DFT results

Within r²SCAN, ScHfZrIn (P4/nmm) is found to have an electrons per atom (filled shells, Sc 3d) of 1.8, a band centre from the Fermi level (filled shells, Sc 3d) of -1.06 eV, an electrons per atom (filled shells, Hf 5d) of 3.0, a band centre from the Fermi level (filled shells, Hf 5d) of -1.51 eV, an electrons per atom (filled shells, Zr 4d) of 3.2 and a band centre from the Fermi level (filled shells, Zr 4d) of -1.33 eV. Within r²SCAN+rVV10, Na3PaU2Te6 (C2/m) is found to have an electrons per atom (filled shells, Pa 6d) of 2.5, an electrons per atom (filled shells, Pa 5f) of 1.9, a band centre from the Fermi level (filled shells, Pa 5f) of -0.90 eV, an electrons per atom (filled shells, U 6d) of 2.3, an electrons per atom (filled shells, U 5f) of 3.1 and a band centre from the Fermi level (filled shells, U 5f) of -0.95 eV.